Calculated properties

| formula | space group | method | result |
|---|---|---|---|
| MgBe3Se4 | P-43m | PET-OMAD-S (machine-learned potential) | conventional cell volume 152.5 Å³; number of atoms in the cell 8 |
| MoTi3N4 | Pmmm | GFN1-xTB (tight binding) | unit cell volume 73.16 Å³; number of atoms in the cell 8 |